Simulation summary

According to DFT-r2SCAN, rhombohedral Zn4Se3S [R3m, rhombohedral] has a volume at 300 K of 22.11 Å³/atom, a density at 300 K of 4.98 g/cm³, a static bulk modulus of 68 GPa, a bulk modulus at 0 K of 67 GPa, a bulk modulus at 300 K of 66 GPa and a heat capacity at constant pressure at 300 K of 188.8 J/(mol K).
According to DFT-r2SCAN, trigonal WRe3Be8 [P3m1, trigonal] has an energy above hull of 0.0 meV/atom, a cohesive energy of 5.48 eV/atom, a states at Fermi level of 0.24 per eV per atom, an unenhanced Sommerfeld coefficient of 6.7 mJ/(mol K²), a density of 11.41 g/cm³ and a formation energy with spin-orbit coupling of -0.392 eV/atom.
According to DFT-r2SCAN, MgZn12Ga6 [R-3] has an energy above hull of 91 meV/atom, a cohesive energy of 1.85 eV/atom, a states at Fermi level of 0.28 per eV per atom, an unenhanced Sommerfeld coefficient of 12.3 mJ/(mol K²) and a density of 6.87 g/cm³.
At the r²SCAN+U level, monoclinic NaFe3(SO4)2(OH)6 [C2, monoclinic] shows a vibrational entropy (50 K) of 34 J/(mol K), a vibrational entropy (100 K) of 109 J/(mol K), a vibrational entropy (200 K) of 265 J/(mol K), a vibrational entropy (298 K) of 400 J/(mol K), a vibrational entropy (600 K) of 720 J/(mol K) and a vibrational entropy (1000 K) of 1001 J/(mol K).
At the DFT-r2SCAN level, hexagonal Ca3FeN3 [P63/m, hexagonal] shows an isochoric heat capacity (50 K) of 18.9 J/(mol K), an isochoric heat capacity (100 K) of 65.1 J/(mol K), an isochoric heat capacity (200 K) of 120.4 J/(mol K), an isochoric heat capacity (298 K) of 143.5 J/(mol K), an isochoric heat capacity (600 K) of 165.2 J/(mol K) and an isochoric heat capacity (1000 K) of 170.8 J/(mol K).
At the DFT-r2SCAN level, alpha-Fe6Ga5 shows a vibrational entropy (50 K) of 29 J/(mol K), a vibrational entropy (100 K) of 107 J/(mol K), a vibrational entropy (200 K) of 249 J/(mol K), a vibrational entropy (298 K) of 348 J/(mol K), a vibrational entropy (600 K) of 532 J/(mol K) and a vibrational entropy (1000 K) of 671 J/(mol K).
At the PBEsol+DMFT level, tetragonal ZrPdGe2 [P4/nmm, tetragonal] shows an electronic heat capacity coefficient γ of 5.488 mJ/(mol K²).
At the DFT-r2SCAN level, Ba6Si2Bi [Immm] shows an energy above hull of 54 meV/atom, a cohesive energy of 3.24 eV/atom, a states at Fermi level of 0.27 per eV per atom, an unenhanced Sommerfeld coefficient of 5.76 mJ/(mol K²), a density of 4.80 g/cm³ and a formation energy with spin-orbit coupling of -0.583 eV/atom.